CdHgZn$_{2}$Te$_{4}$ (I$\bar{4}$, tetragonal) | PET-OMAD-S (machine-learned potential) | cell volume V 496.2 Å³ | number of atoms in the cell 16
LaPt3P (P4mm) | DFT-PBEsol | unit cell volume (5 atoms) 89.56 Å³ | volume per atom 17.91 Å³
TaTiAlMo$_{5}$ (I4mm, tetragonal) | r2SCAN+SOC | cell volume (16 atoms) 253.4 Å³
Y2ScAlS6 (R3, rhombohedral) | DFT-r2SCAN | volume of the conventional unit cell (hexagonal axes, Z = 3) 655.3 Å³
Heusler Pd$_{2}$HfGa | DFT-PBE | unit cell volume 266.1 Å³ | number of formula units Z 4
Co$_{2}$Ni$_{2}$GeSi$_{3}$ (Pm, monoclinic) | DFT-PBEsol | cell volume 95.52 Å³ | number of formula units Z 1 | volume per atom 11.94 Å³
InGa$_{2}$PAs$_{2}$ (I$\bar{4}$m2, tetragonal) | PET-OMat-S (machine-learned potential) | unit cell volume (12 atoms) 295.2 Å³
IrCo (R$\bar{3}$m, rhombohedral) | MACE-MPA-0 (machine-learned potential) | cell volume V (hexagonal axes, 6 atoms) 77.93 Å³
Na$_{2}$FeOsO$_{6}$ (C2/m, monoclinic) | r2SCAN+U | cell volume 219.2 Å³ | number of atoms in the cell 20 | volume per atom 10.96 Å³
Ba$_{2}$TiPbO$_{6}$ (Fm$\bar{3}$m, cubic) | DFT-PBE | cell volume V 582.1 Å³ | number of atoms in the cell 40
SiAs2Se4 (P42/m) | r2SCAN+rVV10 | volume of the unit cell (Z = 2) 408.0 Å³ | volume per atom 29.14 Å³
Mo6SiAs (Pm-3) | DFT-PBEsol | conventional cell volume (8 atoms) 116.5 Å³
L21 Ni$_{2}$MnIn | MACE-MPA-0 (machine-learned potential) | unit cell volume 224.4 Å³ | number of atoms in the cell 16
CsTlNiI$_{4}$ (P2$_{1}$/m, monoclinic) | r2SCAN+U+rVV10 | volume of the unit cell 565.0 Å³ | number of formula units Z 2 | volume per atom 40.36 Å³
Cd$_{6}$Zn$_{2}$Se$_{5}$Te$_{3}$ (P3m1, trigonal) | PET-OMat-S+D3(BJ) (machine-learned potential) | cell volume 468.8 Å³ | number of formula units Z 1 | volume per atom 29.30 Å³
PbAl (R$\bar{3}$m, rhombohedral) | PET-OMat-S (machine-learned potential) | unit cell volume (hexagonal axes) 154.9 Å³ | number of atoms in the cell 6
Sc$_{2}$AsSe (Pmmn, orthorhombic) | DFT-PBEsol | conventional cell volume (Z = 2) 158.7 Å³
1T-HfSe$_{2}$ (P$\bar{3}$m1, trigonal) | DFT (LDA) | volume of the unit cell 70.03 Å³ | number of formula units Z 1
La$_{2}$CCl$_{2}$ (R$\bar{3}$m, rhombohedral) | r2SCAN+rVV10 | unit-cell volume (hexagonal axes, Z = 3) 390.6 Å³
Eu$_{2}$MoO$_{4}$ (Pbca, orthorhombic) | r2SCAN+U | volume of the conventional unit cell (Z = 4) 402.9 Å³
Hg3AsS4Br (P63mc) | B3LYP (remark: it relaxed far from the starting structure) | volume of the conventional unit cell 559.6 Å³ | number of formula units Z 2
K$_{2}$AlIO$_{6}$ (Fm$\bar{3}$m, cubic) | DFT-PBE | unit cell volume 471.2 Å³ | number of formula units Z 4 | volume per atom 11.78 Å³
C$_{15}$H$_{13}$CdN$_{3}$O$_{5}$S (P$\bar{1}$, triclinic) | r2SCAN+rVV10 | cell volume V 739.5 Å³ | number of formula units Z 2
AlCoF6 (R-3, rhombohedral) | MACE-MPA-0 (machine-learned potential) | volume of the conventional unit cell (hexagonal axes, 24 atoms) 311.7 Å³
BaCdSn$_{2}$O$_{6}$ (R32, rhombohedral) | DFT-PBEsol | cell volume V (hexagonal axes) 398.3 Å³ | number of formula units Z 3
K3AlAs2O6 (P-3m1) | DFT-r2SCAN | unit cell volume (12 atoms) 178.4 Å³ | volume per atom 14.87 Å³
ZnHgSeTe (P3m1, trigonal) | Stillinger-Weber (force field) | unit cell volume 112.9 Å³ | number of formula units Z 1 | volume per atom 28.22 Å³
Hf$_{2}$ZrTiO$_{8}$ (Amm2, orthorhombic) | DFT-PBEsol | unit cell volume 254.9 Å³ | number of formula units Z 2
Ni$_{7}$Zn (Fm$\bar{3}$m, cubic) | OFR2 | cell volume (Z = 4) 339.5 Å³ | volume per atom 10.61 Å³
Al$_{5}$P$_{3}$Sb$_{2}$ (R3m, rhombohedral) | MS0 | cell volume V (hexagonal axes) 719.3 Å³ | number of formula units Z 3
In$_{4}$AuSb$_{5}$ (Imm2, orthorhombic) | r2SCAN+SOC | unit cell volume (20 atoms) 677.3 Å³ | volume per atom 33.87 Å³
Sn$_{7}$S$_{8}$ (Fm$\bar{3}$m, cubic) | r2SCAN+rVV10 | unit cell volume 1499 Å³ | number of atoms in the cell 60